DFT results

Li2Cu2TeO6 (C2/m, No. 12)
functional: r2SCAN+U
mean Li Bader volume: 3.1 Å³
mean Cu Bader volume: 9.8 Å³
mean Te Bader volume: 8.5 Å³
mean O Bader volume: 13.8 Å³

Ti5Bi4 (I4/m)
functional: r2SCAN
mean Ti Bader volume: 13.9 Å³
mean Bi Bader volume: 36.5 Å³

CaMg2Ge2 (P4/nmm, No. 129)
functional: r2SCAN
mean Ca Bader volume: 16.1 Å³
mean Mg Bader volume: 7.0 Å³
mean Ge Bader volume: 40.7 Å³

FrCu2BrCl2 (P2_1/m, No. 11)
functional: r2SCAN+rVV10
mean Fr Bader volume: 40.5 Å³
mean Cu Bader volume: 13.6 Å³
mean Br Bader volume: 30.2 Å³
mean Cl Bader volume: 29.7 Å³

Ag2Zn4Al5 (Pbam)
functional: r2SCAN
mean Ag Bader volume: 22.1 Å³
mean Zn Bader volume: 16.5 Å³
mean Al Bader volume: 13.4 Å³

RbKNa2Te2 (P4mm, No. 99)
functional: r2SCAN+rVV10
mean Rb Bader volume: 31.8 Å³
mean K Bader volume: 25.8 Å³
mean Na Bader volume: 10.6 Å³
mean Te Bader volume: 66.5 Å³

YNiRu2Ga4 (R-3m)
functional: r2SCAN
mean Y Bader volume: 16.2 Å³
mean Ni Bader volume: 11.7 Å³
mean Ru Bader volume: 19.7 Å³
mean Ga Bader volume: 14.9 Å³

BaGd2Cl8 (C2/m, No. 12)
functional: r2SCAN+rVV10
mean Ba Bader volume: 26.4 Å³
mean Gd Bader volume: 15.8 Å³
mean Cl Bader volume: 26.8 Å³

Tl4CdBr6 (P4/mnc)
functional: r2SCAN+rVV10
mean Tl Bader volume: 29.6 Å³
mean Cd Bader volume: 16.8 Å³
mean Br Bader volume: 34.3 Å³

CeEuAgSi3 (Fmmm, No. 69)
functional: r2SCAN
mean Ce Bader volume: 22.0 Å³
mean Eu Bader volume: 20.1 Å³
mean Ag Bader volume: 23.4 Å³
mean Si Bader volume: 22.1 Å³

C15H15Cl2N5OPd (P-1, No. 2)
functional: r2SCAN+rVV10
mean Pd Bader volume: 17.9 Å³
mean C Bader volume: 9.7 Å³
mean O Bader volume: 17.5 Å³
mean N Bader volume: 14.7 Å³
mean H Bader volume: 5.8 Å³
mean Cl Bader volume: 30.7 Å³

Fe3Pd12Pt (P4/mmm, No. 123)
functional: r2SCAN
mean Fe Bader volume: 10.7 Å³
mean Pd Bader volume: 15.3 Å³
mean Pt Bader volume: 17.2 Å³

EuOsIrSi2 (I-4m2)
functional: r2SCAN
mean Eu Bader volume: 17.4 Å³
mean Os Bader volume: 21.7 Å³
mean Ir Bader volume: 22.0 Å³
mean Si Bader volume: 12.6 Å³

Ag2Zn2Ga (P4/mbm, No. 127)
functional: r2SCAN
mean Ag Bader volume: 18.4 Å³
mean Zn Bader volume: 14.3 Å³
mean Ga Bader volume: 19.8 Å³

Mg7Ag12Ga (R3m, No. 160)
functional: r2SCAN
mean Mg Bader volume: 6.2 Å³
mean Ag Bader volume: 24.3 Å³
mean Ga Bader volume: 17.7 Å³

KHgIn3 (I4mm, No. 107)
functional: r2SCAN
mean K Bader volume: 21.8 Å³
mean Hg Bader volume: 33.7 Å³
mean In Bader volume: 30.2 Å³

CaPd9In2 (P4/mmm, No. 123)
functional: r2SCAN
mean Ca Bader volume: 11.4 Å³
mean Pd Bader volume: 17.3 Å³
mean In Bader volume: 14.5 Å³

Cu3Pd13S7 (R3m, No. 160)
functional: r2SCAN
mean Cu Bader volume: 11.8 Å³
mean Pd Bader volume: 15.8 Å³
mean S Bader volume: 16.2 Å³

CsTiPSe5 (P-1, No. 2)
functional: r2SCAN+rVV10
mean Cs Bader volume: 37.1 Å³
mean Ti Bader volume: 9.9 Å³
mean P Bader volume: 15.0 Å³
mean Se Bader volume: 34.2 Å³

Ta5Sb4 (I4/m, No. 87)
functional: r2SCAN
mean Ta Bader volume: 16.9 Å³
mean Sb Bader volume: 26.2 Å³

Mg3Ag6Ga2 (C2/m, No. 12)
functional: r2SCAN
mean Mg Bader volume: 6.6 Å³
mean Ag Bader volume: 23.1 Å³
mean Ga Bader volume: 20.2 Å³

Na4LiBi5 (P4/mmm, No. 123)
functional: r2SCAN+rVV10
mean Na Bader volume: 10.2 Å³
mean Li Bader volume: 4.2 Å³
mean Bi Bader volume: 44.8 Å³

LaNiO3 (R-3c, No. 167)
functional: r2SCAN+U
mean La Bader volume: 17.0 Å³
mean Ni Bader volume: 7.2 Å³
mean O Bader volume: 10.9 Å³

La4Bi3N2 (C2/m, No. 12)
functional: r2SCAN+rVV10
mean La Bader volume: 24.9 Å³
mean Bi Bader volume: 46.6 Å³
mean N Bader volume: 16.7 Å³